Formula, Symmetry, Functional, Remark, Electron effective mass m* [m_e]
monoclinic Tl2USnS4, P2/m, r²SCAN+rVV10, -, 7.50
monoclinic Al2Se5, C2/m, r²SCAN+rVV10, -, 0.33
orthorhombic Pb5SSe4, Immm, r²SCAN, doubtful, 0.16
V5O6(BO3), Cmc21, r²SCAN+U, -, 30.00
monoclinic LaCO, C2/m, PBEsol+SOC, -, 1.46
triclinic C10H10N4, P-1, r²SCAN+rVV10, -, 3.90
trigonal B4P2AsSb, P3m1, HSE, -, 0.33
monoclinic Ca2Mg4Te5S, C2/m, GAM, doubtful, 0.34